Computed values

compound & space group & functional & NN Au–Zn separation [Å] & minimum Ag–Ag interatomic distance [Å] & minimum Zn–Zn interatomic distance [Å] \\
\hline
intermetallic AgAu$_{3}$Zn$_{5}$ & P6$_{3}$/mcm, no. 193 & DFT (r2SCAN) & 2.55 & 2.71 & 2.71 \\